First-principles data

Ni2ZrGe2 (I4/mmm, tetragonal) was studied in PBEsol+DMFT, where its Sommerfeld coefficient equals 6.820 mJ/(mol K²). Ba2YPdO6 (Fm-3m) was studied in DFT-r2SCAN, where its energy above hull (E_hull) equals 18 meV atom⁻¹, its energy of cohesion equals 5.32 eV atom⁻¹, its density of states at the Fermi level equals 0.54 per eV per atom, its unenhanced Sommerfeld coefficient γ equals 12.8 mJ/(mol K²) and its calculated density equals 6.47 g/cm3. SrCo5P2 (Immm, orthorhombic) was studied in PBEsol+DMFT, where its Sommerfeld coefficient equals 28.880 mJ/(mol K²). Na2Si2S5 (Cmcm, orthorhombic) was studied in DFT-r2SCAN, where its 50 K vibrational entropy equals 35.1 J/(mol K), its 100 K vibrational entropy equals 94.5 J/(mol K), its 200 K vibrational entropy equals 192.6 J/(mol K), its 298 K vibrational entropy equals 264.6 J/(mol K), its 600 K vibrational entropy equals 408.6 J/(mol K) and its 1000 K vibrational entropy equals 520.2 J/(mol K).